Computed values

## Ag2O6PdTl2 (No. 12)
r2SCAN meta-GGA results
volume of the conventional unit cell: 346.3 Å³
number of formula units Z: 2

## Au2Hg2InPd11Sb2 (No. 65)
r2SCAN meta-GGA results
volume of the conventional unit cell (Z = 2): 600.5 Å³

## TiO2 (P-31m)
r²SCAN+rVV10 results
volume of the conventional unit cell (Z = 3): 91.08 Å³

## AgRbTe3Zr (No. 11)
r²SCAN+rVV10 results
volume of the conventional unit cell (12 atoms): 385.2 Å³

## AlAs4BGa2 (No. 160)
PET-MAD-S 1.6 (machine-learned potential) results
volume of the conventional unit cell (hexagonal axes): 490.8 Å³
number of formula units Z: 3

## AuReTaTi (No. 129)
r2SCAN meta-GGA results
volume of the conventional unit cell: 130.5 Å³
number of atoms in the cell: 8
volume per atom: 16.31 Å³

## AlSiYZn2 (No. 44)
HSE06 hybrid DFT results
volume of the conventional unit cell: 178.3 Å³
number of atoms in the cell: 10

## AgGaMgTe3 (No. 8)
HSE06 hybrid DFT results
volume of the conventional unit cell (12 atoms): 383.4 Å³

## B2Ru2Tb (No. 139)
MACE-MPA-0 (machine-learned potential) results
volume of the conventional unit cell (10 atoms): 151.4 Å³

## Be2CdGe2 (No. 129)
DFT (PBE) results
volume of the conventional unit cell: 159.2 Å³
number of atoms in the cell: 10

## HfSn2S6 (P-3m1)
r²SCAN+rVV10 results
volume of the conventional unit cell (9 atoms): 205.6 Å³
volume per atom: 22.84 Å³

## La4CoPd (P2/m)
MACE-MPA-0 (machine-learned potential) results
volume of the conventional unit cell (Z = 1): 190.5 Å³
volume per atom: 31.74 Å³

## Ac3InN (No. 221)
r²SCAN+rVV10 results
volume of the conventional unit cell: 151.6 Å³
number of atoms in the cell: 5

## AgCa (No. 221)
r2SCAN meta-GGA results
volume of the conventional unit cell: 50.03 Å³
number of atoms in the cell: 2

## Ba2MoO6Ti (No. 225)
SevenNet-l3i5 (machine-learned potential) results
volume of the conventional unit cell (Z = 4): 545.5 Å³
volume per atom: 13.64 Å³

## NaLiMg2H6 (R3)
DFT (PBEsol) results
volume of the conventional unit cell (hexagonal axes): 310.2 Å³
number of formula units Z: 3
volume per atom: 10.34 Å³